Task: estimate the r²SCAN result for AuNaO₄Sr₂ in P4/mmm.
Answer: unit-cell volume 118.4 Å³ and number of atoms in the cell 8

Task: estimate the rVV10 result for Bi₂S₂Sb₂Se₃Te in Cm.
Answer: unit cell volume 584.8 Å³ and number of formula units Z 2

Q: What does r²SCAN+rVV10 give for C12H15Cl2NO2S in Cc?
A: The unit cell volume is 1349 Å³, the number of formula units Z is 4 and the volume per atom is 10.22 Å³.

Q: What does r²SCAN give for O₇P₂Re in P2₁?
A: The unit cell volume is 266.6 Å³ and the number of atoms in the cell is 20.

Task: estimate the GGA-PBEsol result for FeMn₂Ni₄Pd₄Pt in P1.
Answer: unit cell volume 153.9 Å³, number of formula units Z 1 and volume per atom 12.82 Å³

Q: What does GGA-PBEsol give for ordered Ti₃Al₀.₅In₀.₅O in Amm2?
A: The volume of the conventional unit cell (20 atoms) is 280.5 Å³ and the volume per atom is 14.03 Å³.

Q: What does r²SCAN give for HgPbSe2 in P3m1?
A: The unit cell volume is 137.5 Å³, the number of atoms in the cell is 4 and the volume per atom is 34.37 Å³.

Task: estimate the GGA-PBEsol result for Sn in C2/m.
Answer: volume of the conventional unit cell 445.4 Å³ and number of atoms in the cell 12